Simulation summary

Within r2SCAN+rVV10, KClO2 (Cmcm) is found to have a ρ of 2.58 g/cc, an energy relative to the most stable decomposition products of 336 meV atom⁻¹ and a cohesive energy per atom of 2.82 eV atom⁻¹. Within r2SCAN meta-GGA, LaBC₅ (Cmcm) is found to have a ρ of 4.23 g/cc, an energy relative to the most stable decomposition products of 16 meV atom⁻¹, a cohesive energy per atom of 7.14 eV atom⁻¹ and a density of states at the Fermi level of 0.30 per eV per atom. Ni3Pt3GeSi2 (P-62m) (no spin) was studied in r2SCAN meta-GGA, where its ρ equals 12.73 g/cc, its cohesive energy per atom equals 5.42 eV atom⁻¹ and its density of states at the Fermi level equals 0.22 per eV per atom. Within r2SCAN+D4, platinum diselenide (P2₁/c) is found to have a ρ of 8.60 g/cc and an energy relative to the most stable decomposition products of 109 meV atom⁻¹. Experimentally, PtSe2 (P-3m1) has a density of 9.53 g/cm³.